Computed values

- V₃GaFeSe₈ [No. 160]: r2SCAN conventional cell volume (hexagonal axes, Z = 3) 808.1 Å³, volume per atom 20.72 Å³
- Au₂RbCsF₈ [No. 44]: PBEsol unit cell volume (24 atoms) 439.8 Å³
- Ta₂O₅ [No. 139]: LDA cell volume V 255.5 Å³, number of formula units Z 2, volume per atom 18.25 Å³
- TlCaNaGe [No. 216]: r2SCAN unit cell volume 400.2 Å³, number of atoms in the cell 16, volume per atom 25.01 Å³
- Al₃Na₅F₁₄ [No. 128]: optB88-vdW cell volume V (44 atoms) 513.0 Å³
- cubic Ti₃Sb: PBE volume of the conventional unit cell 142.2 Å³, number of formula units Z 2
- Nb4Pd3PtGe4 [Pm]: HSEsol unit-cell volume (Z = 1) 184.8 Å³
- WYO₄Cl [No. 12]: r2SCAN conventional cell volume (28 atoms) 488.6 Å³
- AuCuTi [No. 107]: PBEsol cell volume 88.35 Å³, number of atoms in the cell 6
- MnCo2Al [P4/mmm]: PBEsol unit cell volume 178.3 Å³, number of formula units Z 4
- DyTlSe2 [R-3m]: PBEsol unit-cell volume (hexagonal axes, 12 atoms) 332.0 Å³
- TaScY [No. 107]: optB88-vdW unit-cell volume 141.8 Å³, number of atoms in the cell 6